Calculated properties

| crystal | symmetry | system | functional | remark | result |
|---|---|---|---|---|---|
| HfPtGe | P63mc | - | hybrid DFT (HSE06) | doubtful: it includes the strain energy of another functional's geometry | formation enthalpy -1.05 eV/atom |
| CsRa2Co2F9 | R3m | - | r2SCAN+U | - | E_hull 0.0 meV/atom; volumetric mass density 6.52 g/cm3; spin-orbit-corrected formation energy per atom -3.220 eV/atom |
| C2H12F6N2Si | C2/c | - | rVV10 | - | effective mass of electrons 0.96 m_0 |
| ZnSnAsP | Cc | - | r2SCAN+rVV10 | - | bulk modulus B_0 70 GPa |
| Zn0.9375Mg0.0625S0.0625Te0.9375/Hg0.25Cd0.75Se0.9375Te0.0625 interface on a (001) GaSb substrate | - | - | HSE06 + SOC | - | conduction band offset E_c(Hg0.25Cd0.75Se0.9375Te0.0625) − E_c(Zn0.9375Mg0.0625S0.0625Te0.9375) -1.487 eV; valence band offset E_v(Zn0.9375Mg0.0625S0.0625Te0.9375) − E_v(Hg0.25Cd0.75Se0.9375Te0.0625) 0.429 eV; calculated bandgap of Zn0.9375Mg0.0625S0.0625Te0.9375 1.903 eV; calculated bandgap of Hg0.25Cd0.75Se0.9375Te0.0625 0.844 eV |
| Cd4BeSe5 | I-4 | antisite Cd on the Se sublattice (CdSe), site 8g at 0.09 0.82 0.78, in the growth that favours it most | r2SCAN+rVV10 with HSE06 band edges | - | midgap formation energy 1.59 eV |
| C20H22N2O10 | P-1 | - | r2SCAN+rVV10 | - | hole mass m_h at 5 degrees from [1−10] 16 m_0; hole effective mass m_h* at 26° from [100] 46 m_0 |
| HgFeBr4 | P-42c | - | r2SCAN+U+rVV10 shifted to the HSE06 gap | - | index of refraction at 589 nm for light polarized perpendicular to the c-axis 2.13; refractive index n_c at 589 nm 2.12 |
| Cs2Y7CBr18 | R-3 | - | DFT (r2SCAN) | - | mean C spin magnetic moment including the spin polarization it induces 0.04 μB |
| IrZnB | P21/m | - | DFT (r2SCAN) | - | total DOS at the Fermi energy calculated with SOC 0.31 per eV per atom; atomization energy per atom with SOC 4.96 eV/atom |
| wurtz-stannite Ag2CdSiS4 | - | Si vacancy defect (VSi) | r2SCAN with HSE06 band edges | further charges may be stable | (1+/2+) double donor level above the valence band 0.62 eV; (1+/2+) double donor level below the conduction band 1.59 eV; (1−/1+) transition level above the valence band 0.86 eV; (1−/1+) transition level below the conduction band 1.35 eV; (2−/1−) double acceptor level above the valence band 1.25 eV; (2−/1−) double acceptor level below the conduction band 0.95 eV |
| Ca4Cu2Ga3 | C2/m | - | DFT (r2SCAN) | - | absorption cross section per unit volume of a small sphere in water from 400 to 700 nm 30 μm²/μm³; absorption cross section per unit volume of a small sphere in water from 700 to 1350 nm 5.2 μm²/μm³ |
| Zr2SeS2 | C2/c | - | DFT (r2SCAN) | - | average Bader volume per Zr atom 13.5 Å3; average Bader volume per Se atom 28.6 Å3; average Bader volume per S atom 25.3 Å3 |
| Fe5Al2 | R-3m | - | DFT (r2SCAN) | - | real permittivity ε′ at 633 nm -3.7; imaginary part of the dielectric constant at a wavelength of 633 nm 17 |
| V3Te2 | I4/mmm | - | r2SCAN+rVV10 | - | intermediate-to-maximum principal plasma frequency ratio 0.98; planar-surface α_s 48 %; daylight transmittance at a film thickness of 10 nm 22 %; plasmonic figure of merit −ε′/ε″ at 1550 nm 0.00; reflectance (1550 nm) 56 %; absolute reflectance anisotropy between polarizations at 1550 nm 22 points |
| InOF | Fddd | - | hybrid DFT (HSE06) | - | calculated bandgap energy 3.11 eV |
| Sc2Pd3Ag3 | P63/mmc | - | DFT (r2SCAN) | - | worst-axis resistivity scaling figure of merit ρ_0 × λ 27.7 ×10⁻¹⁶ Ω m² |
| Ga3BP4 | Amm2 | - | DFT (PBEsol) | - | formation enthalpy -0.25 eV/atom |
| MgHf2P3 | P-3m1 | - | DFT (r2SCAN) | - | cell volume per atom 18.4 Å³/atom |
| Nb7Sn | I4/mmm | - | HISS | - | calculated bandgap energy 0.00 eV |
| YOsPO | P4/nmm | - | DFT (r2SCAN) | - | unscreened Drude ħω_p 3.19 eV; minimum Drude plasma frequency over polarization directions 0.43 eV; position of the lowest plasmon resonance 17.86 eV; solar absorptance of an opaque sample 62 %; fraction of daylight transmitted by a 10-nm-thick film 30 %; width of the hyperbolic frequency range 0.49 eV |
| C7H3NF2 | P-1 | - | r2SCAN+rVV10 | - | number of electrons in occupied 2p states per C atom 2.6; normalized first moment of the occupied C 2p projected density of states about the VBM -4.71 eV; number of electrons in occupied 1s states per H atom 0.7; normalized first moment of the occupied H 1s projected density of states about the VBM -5.34 eV; number of electrons in occupied 2p states per N atom 3.5; normalized first moment of the occupied N 2p projected density of states about the VBM -2.84 eV |
| Fm-3m CaTe(100)/P-3m1 CaMg2Bi2(01-11), lattice match 3 | - | - | r2SCAN+rVV10 | - | work of separation (WoS) 0.334 J m-2; shortest interatomic distance across the interface 2.87 Å; interface dipole barrier -1.08 eV |
| In2Al5Sb7 | I-4m2 | - | DFT (r2SCAN) | without LO-TO splitting | top zone-centre optical mode 332 1/cm |
| Mg3Sc2O6 | R3m | on the lattice of Mg3Ga2O6 | optPBE-vdW | - | effective mass of electrons 0.72 m_0 |
| Sc6RhSb2 | P-62m | - | DFT (r2SCAN) | - | absorption cross section per unit volume of a small sphere in water from 400 to 700 nm 15 μm²/μm³; absorption cross section per unit volume of a small sphere in water from 700 to 1350 nm 6.9 μm²/μm³ |
| Li2SiO3 | Cmc21 | - | DFT (r2SCAN) | - | highest longitudinal-optic (LO) polar mode frequency 1147 1/cm |
| CaZnPF | P4/nmm | - | DFT (r2SCAN) | without LO-TO splitting | top zone-centre optical mode 359 1/cm |
| Au3Cu5 | Cmmm | -2.4% biaxial strain in the (001) plane | MACE-MPA-0 (machine-learned potential) | - | cell volume per atom 14.2 Å³/atom |
| Sr2OS | R-3m | on the lattice of Ba2OS | DFT-LDA | - | lowest optical phonon frequency at Γ (imaginary shown as negative) -35.67 1/cm |
| C17H18N2O | P21 | - | hybrid DFT (HSE06) | - | calculated bandgap energy 5.02 eV |
| LaNiRhGa2 | P4/nmm | - | DFT (r2SCAN) | - | width of the hyperbolic frequency range 0.00 eV; average imaginary part of the interband relative permittivity (800–2500 nm) 43 |